DFT results

crystal	space group	case	theory	remark	result
CuSrBaO2Se	No. 139	+0.5% biaxial strain in the (001) plane	DFT (PBEsol)	-	calculated band gap 0.0 eV
GaCuBr4	No. 5	-	r2SCAN meta-GGA	-	lattice constant a 8.205 angstrom; lattice constant b 10.63 angstrom; length of lattice vector c 5.802 angstrom; theoretical density 4.202 g cm⁻³; ⟨dNN⟩ 2.371 angstrom; Cu–neighbour distance averaged over the 4 closest atoms 2.444 angstrom
InGeWO6	No. 102	at 300 K	r2SCAN+U	-	cubic anharmonic force as a percentage of the harmonic force at classical thermal displacements 13; percent of heat-carrying phonon scattering due to four-phonon processes 3; percentage contribution of tunneling to thermal conductivity 3
Al3Pt3Pd2	No. 71	-	r2SCAN meta-GGA	-	ħω_p (intraband, unscreened) 5.49 eV; minimum unscreened plasma energy over polarizations 4.83 eV; position of the lowest plasmon resonance 19.48 eV; −ε′/ε″ (633 nm) 0.49; solar-weighted absorptance of an optically thick sample 36 %; visible light transmission (VLT) through a 10 nm film 29 %
GaNi15Cr4	No. 123	-	r2SCAN meta-GGA	-	Cr-3d N(EF) per eV per Cr atom 1.11; Ni-3d N(EF) per eV per Ni atom 0.98; Ga-4s N(EF) per eV per Ga atom 0.033; Ga-4p N(EF) per eV per Ga atom 0.13
AlGa2N2P	No. 156	-1% biaxial strain in the (11-20) plane	mTASK	-	mean density of states in a window of roughly ±0.2 eV centred on EF 0.036 states/eV per atom
Fe3YGe2	No. 12	-	r2SCAN meta-GGA	-	shortest Fe–Ge bond length 2.33 angstrom; shortest Y–Ge bond length 2.94 angstrom
MnPaAsO6	P-31c	-	HSE06 hybrid DFT	-	magnitude of the largest Mn magnetic moment within atomic spheres 4.36 Bohr magnetons
P-4m2 Ga2AsP(001) [zincblende (100)]/Fd-3m MgIn2S4(100) interface	-	-	r2SCAN+rVV10 with HSE06 band edges	-	band offset VBM(Ga2AsP) − VBM(MgIn2S4) 1.98 eV; band offset CBM(Ga2AsP) − CBM(MgIn2S4) 1.01 eV
Ni9V2Hf	No. 123	-	r2SCAN meta-GGA	-	V NQCC (absolute value) 0.340 MHz; highest V NQR frequency 0.073 MHz
LuF3	No. 176	on the lattice of NpF3	DFT (PBEsol)	-	calculated lowest direct bandgap 6.892 eV
CdMg4S4Se	I-4m2	-	WC	doubtful: it includes the strain energy of another functional's geometry	heat of formation -1.2 eV atom⁻¹
SbGa3NAs3	No. 6	-	OFR2	-	heat of formation -0.1 eV atom⁻¹
CsCl-type PdLi	-	(110) surface plane	r2SCAN meta-GGA	-	surface energy per unit area 1.1 J/m2
Mn2YCaO6	No. 26	-	r2SCAN+U	-	calculated band gap in the semiconducting spin channel 3.76 eV
amorphous SiO2/largely crystalline HfO2 with an oxide layer of 75% Lu and 25% Sr	-	-	r2SCAN meta-GGA	a learned potential made the glass	ΔVth -0.418 V; added thickness 2.463 angstrom; excess energy per cation over the crystalline oxide -0.158 eV
Cu2CaSiAs	No. 107	-	DFT (PBEsol)	-	lowest optical phonon frequency at Γ (imaginary shown as negative) 77.37 cm-1; ab-plane electron-phonon resistivity at 300 K 11.57 μΩ·cm; phonon-limited resistivity along the c axis at 300 K 14.17 μΩ·cm; EPC constant λ 0.219; mean free path of electrons at 300 K 15.73 nm
AlCoSm3S7	No. 173	-	r2SCAN meta-GGA	-	shortest Al–S bond length 2.23 angstrom; shortest Co–S bond length 2.45 angstrom; shortest Sm–S bond length 2.81 angstrom
C11H7Co2N3O7	P-1	-	r2SCAN+rVV10	-	elastic modulus c24 -4.7 GPa; elastic modulus c25 -4.1 GPa; elastic modulus c26 -8.5 GPa; elastic modulus c34 4.5 GPa; elastic modulus c35 -15.3 GPa; elastic modulus c36 -2.1 GPa
Y2ZnSnGe	Pmmn	-	r2SCAN meta-GGA	-	real part of the dielectric function at 633 nm 1.8; Im(ε) at 633 nm 19
Ba2BiTaO6	C2/m	O vacancy, site 8j at 0.03 0.27 0.31	r2SCAN with HSE06 band edges	further charges may be stable; The perfect crystal gains by a distortion that a defect or a carrier set off in another calculation, so it is probably unstable at 0 K, and these numbers are for the undistorted form	transition level (0/+2) above Ev 2.16 eV; transition level (0/+2) below Ec 1.37 eV
SnCaTe2	No. 123	-	r2SCAN meta-GGA	-	me* 0.11 mₑ
Cr on Ge(110)	-	-	r2SCAN with HSE06 band edges	-	barrier height ΦBn 0.47 eV; barrier height ΦBp 0.18 eV
CaZnGe2N4	I-4	at 300 K	r2SCAN meta-GGA	-	upper cut-off frequency enclosing 50% of the integrated spectral thermal conductivity κ(ω) for 100 nm grains 86 cm-1; upper cut-off frequency enclosing 90% of the integrated spectral thermal conductivity κ(ω) for 100 nm grains 220 cm-1